DFT results

MnP₂ (space group P6/mmm) by r2SCAN (remark: not the ground state) -> net magnetic moment μ 0.00 μB per atom
CdZn4Se3Te2 (space group Cm) by PBEsol -> formation energy -0.52 eV atom⁻¹
AuGa₂Te₄ (space group P4̄2m) by r²SCAN+rVV10 -> B_0 40 GPa
Ta₆Nb₂Au (space group C2/m) by r2SCAN (remark: metallic, and in good metals electrons carry most of the heat) -> Pugh's ratio B/G 3.40, longitudinal wave speed c_L 4.26 km/s, speed of sound (transverse waves) 1.96 km/s, average sound velocity 2.21 km/s, Θ_D 251 K, minimum lattice thermal conductivity κ_min 0.67 W m-1 K-1